Simulation summary

| formula | symmetry | method | result |
|---|---|---|---|
| Rb2NbI5Br | I4mm | r2SCAN+rVV10 | mean Bader charge (Rb) 0.86 e; mean Bader charge (Nb) 1.72 e; mean Bader charge (I) -0.57 e; mean Bader charge (Br) -0.57 e |
| E-type Ho₂Si₂O₇ | Pnma, No. 62 | DFT (r2SCAN) | mean Bader charge (Ho) 2.29 e; mean Bader charge (Si) 3.31 e; mean Bader charge (O) -1.60 e |